Computed values

potassium gadolinium tungstate (KGdW2O8) in C2/c, for T = 600 K | r2SCAN | 3rd-order/2nd-order force ratio in percent for thermal displacements with classical statistics 20 | percentage share of four-phonon interactions in the scattering of heat-conducting phonons 16 | off-diagonal contribution to lattice thermal conductivity in percent 33
Cd2TeSe in P3m1, for T = 300 K | r2SCAN+rVV10 | 3rd-order/2nd-order force ratio in percent for thermal displacements with classical statistics 25 | percentage share of four-phonon interactions in the scattering of heat-conducting phonons 33 | off-diagonal contribution to lattice thermal conductivity in percent 2
double perovskite Sr2HoNbO6, for T = 300 K | r2SCAN | 3rd-order/2nd-order force ratio in percent for thermal displacements with classical statistics 15 | percentage share of four-phonon interactions in the scattering of heat-conducting phonons 12 | off-diagonal contribution to lattice thermal conductivity in percent 17
BeZnSi2As4 in I-4, at 600 K | r2SCAN | 3rd-order/2nd-order force ratio in percent for thermal displacements with classical statistics 21 | percentage share of four-phonon interactions in the scattering of heat-conducting phonons 15 | off-diagonal contribution to lattice thermal conductivity in percent 1
WMo in Fd-3m, for T = 300 K | r2SCAN | 3rd-order/2nd-order force ratio in percent for thermal displacements with classical statistics 8 | percentage share of four-phonon interactions in the scattering of heat-conducting phonons 5 | off-diagonal contribution to lattice thermal conductivity in percent 0.00
MgZn2(AsO4)2 in P2_1/c, for T = 600 K | r2SCAN | 3rd-order/2nd-order force ratio in percent for thermal displacements with classical statistics 22 | percentage share of four-phonon interactions in the scattering of heat-conducting phonons 25 | off-diagonal contribution to lattice thermal conductivity in percent 43
indium monosulfide (InS) in Pnnm, for T = 300 K | r2SCAN | 3rd-order/2nd-order force ratio in percent for thermal displacements with classical statistics 19 | percentage share of four-phonon interactions in the scattering of heat-conducting phonons 6 | off-diagonal contribution to lattice thermal conductivity in percent 1
TaW7 in Im-3m, for T = 300 K | r2SCAN | 3rd-order/2nd-order force ratio in percent for thermal displacements with classical statistics 7 | percentage share of four-phonon interactions in the scattering of heat-conducting phonons 9
K2MgZn2Se4 in C2/m, at 300 K | r2SCAN+rVV10 | 3rd-order/2nd-order force ratio in percent for thermal displacements with classical statistics 23 | percentage share of four-phonon interactions in the scattering of heat-conducting phonons 30 | off-diagonal contribution to lattice thermal conductivity in percent 24
Mg4MnTe5 in I-4, at 300 K | r2SCAN+rVV10 | 3rd-order/2nd-order force ratio in percent for thermal displacements with classical statistics 23 | percentage share of four-phonon interactions in the scattering of heat-conducting phonons 19 | off-diagonal contribution to lattice thermal conductivity in percent 1
strontium selenate (SrSeO4) in Cmcm, for T = 300 K | r2SCAN | 3rd-order/2nd-order force ratio in percent for thermal displacements with classical statistics 16
AgCuSc2O4 in P-6m2, for T = 300 K | r2SCAN | 3rd-order/2nd-order force ratio in percent for thermal displacements with classical statistics 18 | percentage share of four-phonon interactions in the scattering of heat-conducting phonons 13 | off-diagonal contribution to lattice thermal conductivity in percent 1
Sr2ZnBiAs in Cmc2_1, for T = 600 K | r2SCAN+rVV10 | 3rd-order/2nd-order force ratio in percent for thermal displacements with classical statistics 28 | percentage share of four-phonon interactions in the scattering of heat-conducting phonons 13 | off-diagonal contribution to lattice thermal conductivity in percent 17
RbAlSiO4 in Pna2_1, for T = 300 K | r2SCAN | 3rd-order/2nd-order force ratio in percent for thermal displacements with classical statistics 14
InSiTe in R-3m, for T = 300 K | r2SCAN+rVV10 | 3rd-order/2nd-order force ratio in percent for thermal displacements with classical statistics 17 | percentage share of four-phonon interactions in the scattering of heat-conducting phonons 25 | off-diagonal contribution to lattice thermal conductivity in percent 0.00
FeTh2Se5 in C2/c, at 600 K | r2SCAN | 3rd-order/2nd-order force ratio in percent for thermal displacements with classical statistics 25 | percentage share of four-phonon interactions in the scattering of heat-conducting phonons 11 | off-diagonal contribution to lattice thermal conductivity in percent 33
lithium triniobate (LiNb3O8) in C2/c, for T = 300 K | r2SCAN | 3rd-order/2nd-order force ratio in percent for thermal displacements with classical statistics 14 | percentage share of four-phonon interactions in the scattering of heat-conducting phonons 14 | off-diagonal contribution to lattice thermal conductivity in percent 25
Mn5O9F in P1, for T = 300 K | r2SCAN+U+rVV10 | 3rd-order/2nd-order force ratio in percent for thermal displacements with classical statistics 13 | percentage share of four-phonon interactions in the scattering of heat-conducting phonons 4 | off-diagonal contribution to lattice thermal conductivity in percent 1
BaSrS2 in P4/nmm, for T = 600 K | r2SCAN+rVV10 | 3rd-order/2nd-order force ratio in percent for thermal displacements with classical statistics 25 | percentage share of four-phonon interactions in the scattering of heat-conducting phonons 12 | off-diagonal contribution to lattice thermal conductivity in percent 6
Y3CuSiSe7 in P6_3, for T = 300 K | r2SCAN | 3rd-order/2nd-order force ratio in percent for thermal displacements with classical statistics 17 | percentage share of four-phonon interactions in the scattering of heat-conducting phonons 8 | off-diagonal contribution to lattice thermal conductivity in percent 18
Ca2MgMnSe4 in P2/m, for T = 300 K | r2SCAN | 3rd-order/2nd-order force ratio in percent for thermal displacements with classical statistics 20 | percentage share of four-phonon interactions in the scattering of heat-conducting phonons 17 | off-diagonal contribution to lattice thermal conductivity in percent 9
magnesium dimolybdate (MgMo2O7) in P2_1/c, for T = 300 K | r2SCAN | 3rd-order/2nd-order force ratio in percent for thermal displacements with classical statistics 14
CuSbAs2 in I-42d, for T = 300 K | r2SCAN+rVV10 | 3rd-order/2nd-order force ratio in percent for thermal displacements with classical statistics 21 | percentage share of four-phonon interactions in the scattering of heat-conducting phonons 11 | off-diagonal contribution to lattice thermal conductivity in percent 2
La2MnN3 in Immm, for T = 600 K | r2SCAN | 3rd-order/2nd-order force ratio in percent for thermal displacements with classical statistics 19 | percentage share of four-phonon interactions in the scattering of heat-conducting phonons 9 | off-diagonal contribution to lattice thermal conductivity in percent 7